Computed values

Y4HfN5 (space group I4) by r2SCAN, harmonic → r²SCAN-calculated S_vib at 298 K 211 J/(mol K), highest Γ-point phonon frequency without LO-TO splitting (r2SCAN) 509 1/cm, r2SCAN most negative phonon frequency (0 if no imaginary modes) 0 1/cm, lowest Γ-point optical phonon frequency (r2SCAN, negative if imaginary) 47 1/cm, first moment of the normalized r2SCAN phonon density of states 308 1/cm, zero-point energy (r2SCAN) 57.2 meV/atom
LiRu₂O₄ (space group Pnma, no. 62) by r2SCAN meta-GGA → ΔE_hull 74 meV/atom, cohesive energy E_c 4.95 eV/atom, DOS at E_F 0.33 per eV per atom, band-structure Sommerfeld coefficient γ_band 5.39 mJ/(mol K²), mass per unit volume 6.41 g/cm3